Calculated properties

Formula & Theory & Result \\
\hline
orthorhombic Ir3Si4(100)/cubic TlBr(100) interface & r²SCAN+rVV10 & smallest cross-interface atomic separation 2.65 Å; potential step due to the interface dipole 1.43 eV \\
Fm-3m Pt(111) on P42/m La2Pd2O5(110) & r²SCAN+rVV10 & smallest cross-interface atomic separation 2.05 Å; potential step due to the interface dipole 2.65 eV \\
rhombohedral PdCoO2(01-12)/cubic Gd2O3(110) interface & r²SCAN+rVV10 & smallest cross-interface atomic separation 1.90 Å; potential step due to the interface dipole 1.55 eV \\
trigonal SiO2(01-11)/tetragonal AlInP2(100) [zincblende (110)] interface & r²SCAN+rVV10 & smallest cross-interface atomic separation 1.68 Å \\
tetragonal CoPt(001)/tetragonal BaO2(001) interface & r²SCAN+rVV10 & smallest cross-interface atomic separation 1.83 Å; potential step due to the interface dipole -0.354 eV \\
hexagonal Nb3Se4(11-20)/hexagonal InGaO3(0001) interface & r²SCAN+rVV10 & smallest cross-interface atomic separation 1.82 Å; potential step due to the interface dipole -0.106 eV \\
trigonal Ta2C(01-11)/tetragonal BaSrTi2O6(100) [perovskite (110)] interface & r²SCAN+rVV10 & smallest cross-interface atomic separation 2.00 Å; potential step due to the interface dipole 0.83 eV \\
Pm-3m Sc3InN(100) on I41/amd Mg2NF(001) & r²SCAN+rVV10 & smallest cross-interface atomic separation 2.14 Å; potential step due to the interface dipole 1.40 eV \\
tetragonal HfH2(101)/tetragonal CuBSe2(110) interface & r²SCAN+rVV10 & smallest cross-interface atomic separation 2.24 Å; potential step due to the interface dipole -0.70 eV \\
cubic RuAl(100)/cubic ZnSe2(100) interface & r²SCAN+rVV10 & smallest cross-interface atomic separation 2.39 Å; potential step due to the interface dipole 0.230 eV \\
Pm-3m LaZn(110) on R3c BaB2O4(11-20) & r²SCAN+rVV10 & smallest cross-interface atomic separation 2.48 Å; potential step due to the interface dipole 2.16 eV \\
tetragonal MoSi2(001)/orthorhombic PtF4(110) interface & r²SCAN+rVV10 & smallest cross-interface atomic separation 1.59 Å; potential step due to the interface dipole -4.06 eV \\
rhombohedral NiCl2(0001)/cubic Si(111) interface, coincidence cell 2 & r²SCAN+rVV10 & smallest cross-interface atomic separation 3.37 Å \\
marcasite-type NiSb2(110)/orthorhombic As2O5(101) interface & r²SCAN+rVV10 & smallest cross-interface atomic separation 1.94 Å; potential step due to the interface dipole -1.33 eV \\
fcc Ag(100)/β-BeO2H2(011) interface, coincidence cell 3 & r²SCAN+rVV10 & smallest cross-interface atomic separation 2.34 Å; potential step due to the interface dipole 1.07 eV \\
hexagonal Ti(0001)/paraelectric BaAl2O4(0001) interface & r²SCAN+rVV10 & smallest cross-interface atomic separation 1.99 Å; potential step due to the interface dipole 1.85 eV \\